Simulation summary

compound; space group; method; remark; result
tetragonal BaFeMnP₂; No. 119; MACE-MPA-0 (machine-learned potential); -; "cell volume 183.1 Å³; number of formula units Z 2"
AgZr3; P-6m2; PET-OMat-S (machine-learned potential); -; "unit cell volume 87.92 Å³; number of formula units Z 1"
monoclinic Co₂PtAl₄; No. 12; PET-OMat-S (machine-learned potential); -; "unit-cell volume 192.8 Å³; number of formula units Z 2; volume per atom 13.77 Å³"
tetragonal NaAlTe₂; No. 122; HSE06; -; "unit-cell volume 544.0 Å³; number of atoms in the cell 16"
orthorhombic Ca₃Mo₂O₉; No. 62; r²SCAN; -; "unit-cell volume (56 atoms) 1019 Å³; volume per atom 18.19 Å³"
tetragonal NbSe; No. 129; SevenNet-0 (machine-learned potential); doubtful: it relaxed to a cell whose proportions differ from the given one's by over 8%; unit-cell volume (4 atoms) 86.04 Å³
tetragonal La₂RhIrAs₂O₂; No. 115; r²SCAN; -; unit cell volume (8 atoms) 145.4 Å³
tetragonal Sr₃Sc₂O₅Te; No. 123; r²SCAN; -; "unit cell volume (11 atoms) 190.5 Å³; volume per atom 17.32 Å³"
tetragonal Ru₂HfSn; No. 123; r²SCAN; -; "unit cell volume 65.72 Å³; number of formula units Z 1; volume per atom 16.43 Å³"
orthorhombic ZrSi₂O₆; No. 21; PBE; -; "volume of the unit cell 313.3 Å³; number of formula units Z 2"
tetragonal Lu₃RhNi₂; No. 123; HSE06; -; "unit cell volume (6 atoms) 109.6 Å³; volume per atom 18.27 Å³"
tetragonal Al; No. 139; r²SCAN; -; "cell volume V 31.95 Å³; number of atoms in the cell 2"